crystal; space group; functional; result
In1 Mn1 O5 Y1; No. 62; r²SCAN+U; unit cell volume (Z = 4) 379.8 Å³
ScGaW3O12; P213; DFT (PBEsol); unit cell volume (68 atoms) 1231 Å³
Au1 Cu2 F6; No. 2; r2SCAN meta-GGA; "unit cell volume 242.8 Å³; number of atoms in the cell 18; volume per atom 13.49 Å³"
S1 Sc5 Se3 Si1; No. 8; HSE12s; "unit cell volume 394.1 Å³; number of formula units Z 2; volume per atom 19.71 Å³"